Calculated properties

Q: What does r2SCAN+rVV10 give for Hf3B2N2 (P6_3/mmc) (partner: Cu(111), face: (0 0 1))?
A: The work of adhesion to Cu(111) by r2SCAN+rVV10 is 4.33 J/m² and the wetting ratio with Cu(111) by r2SCAN+rVV10 is 1.16.